SOGGA run on GaAgSc (Imm2, no. 44) finished: cell volume V = 214.1 Å³, number of atoms in the cell = 12, volume per atom = 17.84 Å³
CHGNet 0.3.0+D3(BJ) (machine-learned potential) run on Cd2Ba3As4 (C2/m, no. 12) finished: cell volume V = 524.5 Å³, number of atoms in the cell = 18
PET-OMat-S (machine-learned potential) run on Ti3Te4 (C2/m) finished: cell volume V = 342.2 Å³, number of formula units Z = 2, volume per atom = 24.44 Å³
r²SCAN run on calcium metagermanate wollastonite (P-1, no. 2) finished: cell volume V (30 atoms) = 434.1 Å³
MACE-MPA-0 (a learned potential that was trained on PBE), at its own relaxed structure and not DFT's run on AlPd2 (Pnma, no. 62) finished: cell volume V (12 atoms) = 177.1 Å³
r²SCAN run on KHS (I4/m) finished: cell volume V = 491.9 Å³, number of formula units Z = 8
r²SCAN run on Y3Pd2In (P4/mmm) finished: cell volume V = 139.0 Å³, number of atoms in the cell = 6
PET-OMat-S (machine-learned potential) run on WSnSe5 (I4mm, no. 107) finished: cell volume V (Z = 2) = 673.8 Å³
HSE03 run on Ni9Co2Mn (P4/mmm, no. 123) finished: cell volume V (Z = 1) = 135.8 Å³
PBEsol run on Al6CuTi2Pt3 (Cmmm, no. 65) finished: cell volume V (Z = 2) = 347.2 Å³
HSE06 run on Rb5HBr3F (Cm) finished: cell volume V = 716.1 Å³, number of formula units Z = 2
r²SCAN run on SnMg2Ge3O6 (Cm, no. 8) finished: cell volume V (24 atoms) = 359.4 Å³
r²SCAN run on YPd2Pt (Cmcm) finished: cell volume V = 278.1 Å³, number of formula units Z = 4, volume per atom = 17.38 Å³
r2SCAN+rVV10 run on AuAsTe (C2/c, no. 15) finished: cell volume V = 597.4 Å³, number of atoms in the cell = 24
PBEsol run on CdHe2HfF6 (Fm-3m, no. 225) finished: cell volume V = 597.8 Å³, number of formula units Z = 4
r²SCAN run on Al2In2ZnO7 (R3m, no. 160) finished: cell volume V (hexagonal axes, 36 atoms) = 397.8 Å³, volume per atom = 11.05 Å³